Calculated properties

According to PBE0, Cs2Pb3Po(CO3)2F2 (space group R3m) has a conventional cell volume (hexagonal axes) of 1084 Å³ and a number of atoms in the cell of 48.
At the OFR2 level, Ti2PtAu (space group Cmmm, #65) shows a conventional cell volume (8 atoms) of 124.9 Å³.
At the GFN1-xTB (tight binding) level, Ga2AlBAs4 (space group P3m1, #156) shows a conventional cell volume (8 atoms) of 164.9 Å³.
According to SevenNet-0 (machine-learned potential), Mn3As (space group Pm-3n, #223) has a conventional cell volume (Z = 2) of 93.94 Å³.
At the PET-OMAD-S (machine-learned potential) level, SrCaSe4 (space group P4/nbm, #125) shows a conventional cell volume of 300.4 Å³, a number of formula units Z of 2 and a volume per atom of 25.04 Å³.
According to r2SCAN meta-GGA, Cu2MnS3 (space group Fdd2, #43) has a conventional cell volume of 1748 Å³ and a number of formula units Z of 16.
At the DFT (PBEsol) level, Cu2NiSnS4 (space group Fmm2, #42) shows a conventional cell volume (32 atoms) of 587.7 Å³.
According to DFT-LDA, Y2In5N7 (space group R-3m, #166) has a conventional cell volume (hexagonal axes, 42 atoms) of 538.0 Å³ and a volume per atom of 12.81 Å³.
At the DFT (PBEsol) level, TiSiO4 (space group Cmmm, #65) shows a conventional cell volume (Z = 2) of 109.2 Å³.
At the GFN1-xTB (tight binding) level, Nb2SSe3 (space group P3m1, #156) shows a conventional cell volume of 103.3 Å³ and a number of formula units Z of 1.
According to r2SCAN meta-GGA, CaBe8N6 (space group C2/m) has a conventional cell volume of 223.2 Å³, a number of atoms in the cell of 30 and a volume per atom of 7.440 Å³.
According to DFT-LDA, NbIrCu4 (space group F-43m, #216) has a conventional cell volume of 291.9 Å³ and a number of formula units Z of 4.
At the r2SCAN meta-GGA level, HfRuTe (space group F-43m, #216) shows a conventional cell volume (Z = 4) of 245.5 Å³ and a volume per atom of 20.46 Å³.
At the PET-OMat-S (machine-learned potential) level, SrCaNI (space group R3m, #160) shows a conventional cell volume (hexagonal axes) of 303.0 Å³ and a number of formula units Z of 3.
At the DFT (PBEsol) level, Li2In2SiSe6 (space group Cc, #9) shows a conventional cell volume (44 atoms) of 1094 Å³.
According to r2SCAN meta-GGA, ZrPdIn (space group P-62m, #189) has a conventional cell volume (9 atoms) of 175.0 Å³.